Computed values

r²SCAN gives Ga₂BiSb [P4̄m2, #115] (2 + 2 superlattice) a density of 6.417 g/cm3, an average distance from each atom to its closest neighbor of 2.696 Å, an a of 4.420 Å, a cell parameter along the c axis of 12.46 Å, a mean bond length at the Sb site for 4-fold coordination of 2.677 Å and a mean bond length at the Bi site for 4-fold coordination of 2.731 Å.
B3LYP gives Cu₈Al₇O₁₃(BO₃) [R3m, #160] (no spin) a density of 4.88 g/cm3.
r²SCAN+rVV10 gives amorphous Al48Hf33Ti19 oxide (remark: a learned potential made the glass) a density of 5.70 g/cm3.
r²SCAN+rVV10 predicts that amorphous Si64Mg27Ti9 oxide (remark: a learned potential made the glass) has a density of 2.673 g/cm3, an E-modulus of 80.836 GPa, an average cation coordination of 4.252, an average bond distance of 1.770 Å and a ΔE_form of -2.994 eV/atom.
r²SCAN predicts that Mn₂Rh₄GaBi₂ [Cmcm, #63] has a density of 9.51 g/cm3, a cohesive energy (E_coh) of 4.25 eV/atom and a total density of states (TDOS) at EF of 0.472 per eV per atom.
r²SCAN+rVV10 predicts that GaMoSbSe5 [P-1] has a density of 5.77 g/cm3, an energy relative to the most stable decomposition products of 45 meV/atom, a cohesive energy (E_coh) of 3.71 eV/atom and a total density of states (TDOS) at EF of 0.04 per eV per atom.
GGA-PBEsol predicts that HfTiCo2Pd2In2 [P4/nmm] (2 + 2 superlattice) has a density of 10.68 g/cm3, an average distance from each atom to its closest neighbor of 2.647 Å, an a of 4.265 Å, a cell parameter along the c axis of 13.45 Å, a mean bond length at the Hf site for 13-fold coordination of 2.866 Å and a mean bond length at the Ti site for 13-fold coordination of 2.813 Å.
r²SCAN+rVV10 gives In2Sn7Te10 [P4/mmm] a density of 6.43 g/cm3, a cohesive energy (E_coh) of 3.12 eV/atom and a total density of states (TDOS) at EF of 0.475 per eV per atom.